DFT results

MoRe2S3Se2Te (space group Cm, #8) by r²SCAN+rVV10 (remark: doubtful: the cell and its end members may not have kept one structure) -> energy of mixing from Mo3S3Se2Te and Re3S3Se2Te in the Cm structure -7.926 meV/atom